Computed values

DFT-r2SCAN predicts that a (001) slab of CaSi2B2O8 [P-1] (outermost layer O, subsurface O and O) has an occupied surface-state level above the bulk VBM of 0.18 eV, an unoccupied surface-state position below the conduction band edge of 1.94 eV and an azimuthally averaged tensile surface stress of 3.3 N/m.

r²SCAN+rVV10 predicts that a (11-1) slab of Cs4Re6(CN)4S9 [P-1] (outermost layer 2 N (out of CsN2S2), subsurface Cs (out of Cs2S2), 2 C, CsS2 (out of Cs2S2), 2 S, 2 Re, CsS2 (out of CsN2S2) and CsN2S2) has an occupied surface-state level above the bulk VBM of 0.23 eV and an azimuthally averaged tensile surface stress of 0.1 N/m.

DFT-r2SCAN predicts that a (010) slab of Ca5Ge3O11 [P-1] (outermost layer 2 O (out of GeO2), subsurface Ca, Ge (out of GeO2) and O) has an occupied surface-state level above the bulk VBM of 0.19 eV, an unoccupied surface-state position below the conduction band edge of 0.13 eV and an azimuthally averaged tensile surface stress of 0.6 N/m.

r²SCAN+U predicts that the (100) surface of TlCrO3 [Pnma] (ending in 2 O over TlO) has an occupied surface-state level above the bulk VBM of 0.17 eV and an azimuthally averaged tensile surface stress of 1.0 N/m.

r²SCAN+U predicts that a (010) slab of Y2CuFeO6 [P2_1/c] (outermost layer 2 O, subsurface Y) has an occupied surface-state level above the bulk VBM of 0.32 eV and an azimuthally averaged tensile surface stress of 1.7 N/m.

DFT-r2SCAN predicts that a (100) slab of Li2CaGeO4 (lithium calcium germanate) [I-42m] (outermost layer 2 O, subsurface Li2CaGe) has an occupied surface-state level above the bulk VBM of 0.70 eV, an unoccupied surface-state position below the conduction band edge of 0.18 eV and an azimuthally averaged tensile surface stress of 0.4 N/m.

DFT-r2SCAN gives a (01-15) slab of CaAg2(CO3)2 [R-3] (outermost layer O, subsurface O and O) an occupied surface-state level above the bulk VBM of 0.39 eV and an azimuthally averaged tensile surface stress of 1.1 N/m.

r²SCAN+rVV10 gives a (001) slab of anti-Ruddlesden-Popper Ca4Sb2O (outermost layer Ca, subsurface Sb) an occupied surface-state level above the bulk VBM of 0.14 eV and an azimuthally averaged tensile surface stress of 0.7 N/m.

DFT-r2SCAN predicts that a (010) slab of ordered Hf0.75Ti0.25O2 [P-1] (outermost layer 2 O, subsurface O) has an occupied surface-state level above the bulk VBM of 0.33 eV and an azimuthally averaged tensile surface stress of 3.4 N/m.

DFT-r2SCAN gives a (100) slab of BaCuV2O7 [Pnma] (outermost layer O, subsurface O and V) an occupied surface-state level above the bulk VBM of 0.36 eV and an azimuthally averaged tensile surface stress of 0.1 N/m.

DFT-r2SCAN gives the (10-12) surface of AgInMo2O8 [P-3m1] (ending in O (out of MoO4) over MoO3 (out of MoO4) and AgIn) an occupied surface-state level above the bulk VBM of 0.33 eV and an azimuthally averaged tensile surface stress of 0.7 N/m.

DFT-r2SCAN predicts that the (101) surface of LaAsO4 [I41/a] (ending in La over O) has an occupied surface-state level above the bulk VBM of 0.24 eV and an azimuthally averaged tensile surface stress of 0.8 N/m.

DFT-r2SCAN gives a (10-10) slab of YScO3 (yttrium orthoscandate) [P6_3/mmc] (outermost layer ScO2, subsurface Y2O2) an occupied surface-state level above the bulk VBM of 0.17 eV, an unoccupied surface-state position below the conduction band edge of 0.27 eV and an azimuthally averaged tensile surface stress of 1.6 N/m.

DFT-r2SCAN gives the (201) surface of SiN2 [Pa-3] (ending in N over N and 2 Si) an occupied surface-state level above the bulk VBM of 0.90 eV, an unoccupied surface-state position below the conduction band edge of 3.22 eV and an azimuthally averaged tensile surface stress of 3.1 N/m.

DFT-r2SCAN predicts that a (001) slab of Ba2P2TeO9 [P-1] (outermost layer O, subsurface Ba) has an occupied surface-state level above the bulk VBM of 0.52 eV and an azimuthally averaged tensile surface stress of 1.1 N/m.

r²SCAN+U gives a (11-1) slab of TiVO4 [P2_1/c] (outermost layer O, subsurface TiVO2) an occupied surface-state level above the bulk VBM of 0.55 eV and an azimuthally averaged tensile surface stress of 0.8 N/m.

r²SCAN+rVV10 gives a (100) slab of PbS (lead sulphide) [Pnma] (outermost layer S, subsurface Pb) an occupied surface-state level above the bulk VBM of 0.40 eV, an unoccupied surface-state position below the conduction band edge of 0.13 eV and an azimuthally averaged tensile surface stress of 0.8 N/m.

DFT-r2SCAN predicts that a (011) slab of BaMoO3(SeO3) [P2_1/c] (outermost layer O, subsurface half a plane of O and O) has an occupied surface-state level above the bulk VBM of 0.32 eV and an azimuthally averaged tensile surface stress of -0.1 N/m.

DFT-r2SCAN predicts that a (021) slab of AgZnPO4 (silver zinc phosphate) [P2_1/c] (outermost layer ZnO, subsurface AgO2) has an occupied surface-state level above the bulk VBM of 0.64 eV and an azimuthally averaged tensile surface stress of -0.2 N/m.

DFT-r2SCAN gives a (10-11) slab of Ba3Y4O9 [R32] (outermost layer O, subsurface O and Ba) an occupied surface-state level above the bulk VBM of 0.18 eV, an unoccupied surface-state position below the conduction band edge of 0.51 eV and an azimuthally averaged tensile surface stress of 0.6 N/m.

DFT-r2SCAN gives a (111) slab of Li4GeO4 (lithium orthogermanate) [Cmcm] (outermost layer Li, subsurface O and 2 Li) an occupied surface-state level above the bulk VBM of 0.19 eV, an unoccupied surface-state position below the conduction band edge of 0.62 eV and an azimuthally averaged tensile surface stress of -0.2 N/m.

DFT-r2SCAN predicts that a (001) slab of clinopyroxene CaMgGe2O6 (outermost layer 2 O, subsurface O) has an occupied surface-state level above the bulk VBM of 0.38 eV, an unoccupied surface-state position below the conduction band edge of 0.31 eV and an azimuthally averaged tensile surface stress of 1.2 N/m.

DFT-r2SCAN predicts that the (110) surface of BaTeF6 [Fdd2] (ending in 2 F (out of 3 F) over half a plane of F, half a plane of Te, BaF, F, F, half a plane of F, F (out of 3 F) and 2 F) has an occupied surface-state level above the bulk VBM of 0.27 eV and an azimuthally averaged tensile surface stress of 0.3 N/m.

DFT-r2SCAN predicts that the (001) surface of YAg3P2S8 [C2/c] (ending in S over 2 S, P and S) has an occupied surface-state level above the bulk VBM of 0.27 eV and an azimuthally averaged tensile surface stress of 0.1 N/m.